Simulation summary

With r²SCAN with HSE06 band edges, we obtain for a V_Se center in Sc2Se2S (C2/m) (in the growth environment that most promotes this defect) (remark: further charges may be stable) an E_form (EF at midgap) of 1.27 eV.